Computed values

Formula  Symmetry  Theory  Result
ScMn3Si2  P6/mmm  r²SCAN  Sc 3d partial density of states at the Fermi level per eV per Sc atom 0.50; Mn 3d partial density of states at the Fermi level per eV per Mn atom 0.53; Si 3p partial density of states at the Fermi level per eV per Si atom 0.13
PrPdSn  Pnma  r²SCAN  Pr 5d partial density of states at the Fermi level per eV per Pr atom 0.78; Pd 4d partial density of states at the Fermi level per eV per Pd atom 0.32; Sn 5s partial density of states at the Fermi level per eV per Sn atom 0.034; Sn 5p partial density of states at the Fermi level per eV per Sn atom 0.69